According to r²SCAN, ZnSc2SeS3 (Cm) has an enthalpy of formation of -1.57 eV atom⁻¹.

According to r²SCAN, IrRhPt4Al6 (I4/mmm, tetragonal) has an enthalpy of formation of -1.03 eV atom⁻¹.

According to r2SCAN+SOC, TaAu5 (C2/m, monoclinic) has an enthalpy of formation of 0.00 eV atom⁻¹.

At the r²SCAN level, CePtSn (P-62m) shows an enthalpy of formation of -1.12 eV atom⁻¹.

According to r²SCAN, CaIr2SiAs (P4/nmm, tetragonal) has an enthalpy of formation of -0.82 eV atom⁻¹.

At the optB88-vdW level, WMoSSe3 (P3m1, trigonal) (remark: doubtful: it includes the strain energy of another functional's geometry) shows an enthalpy of formation of -0.69 eV atom⁻¹.

According to optB88-vdW, TiBi (P63/mmc, hexagonal) (started as NiAs type) (remark: doubtful: it includes the strain energy of another functional's geometry) has an enthalpy of formation of -0.12 eV atom⁻¹.

At the GGA-PBEsol level, Ti3CuN2 (P63/mmc, hexagonal) shows an enthalpy of formation of -1.30 eV atom⁻¹.

According to TPSS, BAl2P2As (P3m1, trigonal) (remark: doubtful: it includes the strain energy of another functional's geometry) has an enthalpy of formation of -0.30 eV atom⁻¹.

According to r²SCAN, Ni15IrZn4 (P4/mmm, tetragonal) has an enthalpy of formation of -0.09 eV atom⁻¹.

According to r2SCAN+D4, Ta2VO3(AsO4)3 (P2/c, monoclinic) has an enthalpy of formation of -2.13 eV atom⁻¹.

According to DFT-LDA, HgSn4Se5 (I4/m, tetragonal) (remark: doubtful: it includes the strain energy of another functional's geometry) has an enthalpy of formation of -0.36 eV atom⁻¹.

According to r²SCAN, fluorite-type magnesium fluoride (Fm-3m, cubic) has an enthalpy of formation of -3.68 eV atom⁻¹. In the lab, MgF2 (P42/mnm) shows a formation enthalpy of -263.5 kcal/mol (single crystal, 298 K).

According to r²SCAN, platinum digermanide (PtGe2) (Fm-3m, cubic) (no spin) has an enthalpy of formation of -0.27 eV atom⁻¹.

According to r2SCAN+rVV10, Hg3ZrSe2Br6 (P-3m1, trigonal) has an enthalpy of formation of -0.92 eV atom⁻¹.

At the HSE level, Li2Cu4TiWTe8 (I-4m2, tetragonal) shows an enthalpy of formation of -0.46 eV atom⁻¹.